First-principles data

TaFe4Ru (F-43m) by r²SCAN => absolute value of the spin moment μS at the Ta site (SOC included) 0.47 μ_B, absolute value of the spin moment μS at the Fe site (SOC included) 2.69 μ_B, absolute value of the spin moment μS at the Ru site (SOC included) 1.35 μ_B, spin contribution to the total magnetic moment with SOC 11.01 μB per formula unit